Calculated properties

amorphous Al₂SiO₅, Cr atom occupying an Al site
functional: HSE06
remark: this method failed its lab check; a learned potential made the glass; HSE06 spreads holes too much in silica
standard deviation over sites of the +2/+1 transition level above the valence band edge: 0.46 eV
standard deviation over sites of the +1/0 transition level above the valence band edge: 0.50 eV
standard deviation over sites of the 0/-1 transition level above the valence band edge: 0.44 eV

amorphous Ta₂O₅, B at an interstitial site
functional: HSE06
remark: this method failed its lab check; a learned potential made the glass
standard deviation over sites of the +3/+2 transition level above the valence band edge: 0.25 eV
standard deviation over sites of the +2/+1 transition level above the valence band edge: 0.38 eV
standard deviation over sites of the +3/+1 transition level above the valence band edge: 0.21 eV

amorphous Al₂MgO₄, F at an interstitial site
functional: HSE06
remark: this method failed its lab check; a learned potential made the glass
standard deviation over sites of the 0/-1 transition level above the valence band edge: 0.24 eV